Computed values

compound; symmetry; theory; result
BaNi2Zn intermetallic; Pmma; r2SCAN; "unit-cell volume 162.0 Å³; number of formula units Z 2"
MgCd3Se2Te2; P3m1; HSE06; "unit-cell volume (8 atoms) 253.5 Å³; volume per atom 31.68 Å³"
NaLi3Cu4S4; C2/m; PBEsol; "unit-cell volume 363.9 Å³; number of formula units Z 2; volume per atom 15.16 Å³"
KTl intermetallic; P63/mmc; optB86b-vdW; unit-cell volume (Z = 4) 303.7 Å³